Computed values

[DFT-r2SCAN] Au2AgSr5 [I4/mcm]: real part ε1 of the complex permittivity for 633 nm light = -10, dielectric loss factor ε″ at 633 nm wavelength = 8.9
[DFT-r2SCAN] TiRh2Sb [I4/mmm]: real part ε1 of the complex permittivity for 633 nm light = 9.9, dielectric loss factor ε″ at 633 nm wavelength = 23
[DFT-r2SCAN] Zn3Ag2Ba3 [Cmcm]: real part ε1 of the complex permittivity for 633 nm light = -10, dielectric loss factor ε″ at 633 nm wavelength = 9.6
[DFT-r2SCAN] Au5Ta [C2/m]: real part ε1 of the complex permittivity for 633 nm light = -5.2, dielectric loss factor ε″ at 633 nm wavelength = 20
[DFT-r2SCAN] Sc3AlC4 [Immm]: real part ε1 of the complex permittivity for 633 nm light = 1.6, dielectric loss factor ε″ at 633 nm wavelength = 11
[DFT-r2SCAN] Au2Cu [I4/mmm]: real part ε1 of the complex permittivity for 633 nm light = -8.7, dielectric loss factor ε″ at 633 nm wavelength = 6.9
[DFT-r2SCAN] Au2Cu3Sr [P6/mmm]: real part ε1 of the complex permittivity for 633 nm light = -7.6, dielectric loss factor ε″ at 633 nm wavelength = 9.4
[DFT-r2SCAN] Rh2MoZr3 [P-3m1]: real part ε1 of the complex permittivity for 633 nm light = -2.1, dielectric loss factor ε″ at 633 nm wavelength = 24
[DFT-r2SCAN] nickel trialuminide [Cmcm]: real part ε1 of the complex permittivity for 633 nm light = -9.0, dielectric loss factor ε″ at 633 nm wavelength = 25
[DFT-r2SCAN] Zr2CrPt [P4/mmm]: real part ε1 of the complex permittivity for 633 nm light = 1.2, dielectric loss factor ε″ at 633 nm wavelength = 24
[DFT-r2SCAN] Au6Pd5Hf [Immm]: real part ε1 of the complex permittivity for 633 nm light = -5.5, dielectric loss factor ε″ at 633 nm wavelength = 21
[r2SCAN+rVV10] MgLa2CaN [P4/mmm]: real part ε1 of the complex permittivity for 633 nm light = -0.19, dielectric loss factor ε″ at 633 nm wavelength = 12
[DFT-r2SCAN] AlMo6W5 [Immm]: real part ε1 of the complex permittivity for 633 nm light = 1.4, dielectric loss factor ε″ at 633 nm wavelength = 29
[r2SCAN+U] Ba2FeCmO6 [Fm-3m]: real part ε1 of the complex permittivity for 633 nm light = -0.54, dielectric loss factor ε″ at 633 nm wavelength = 2.8
[DFT-r2SCAN] AuPdMg6 [I4/mmm]: real part ε1 of the complex permittivity for 633 nm light = -22, dielectric loss factor ε″ at 633 nm wavelength = 16
[DFT-r2SCAN] PdErAs [Pnma]: real part ε1 of the complex permittivity for 633 nm light = 16, dielectric loss factor ε″ at 633 nm wavelength = 18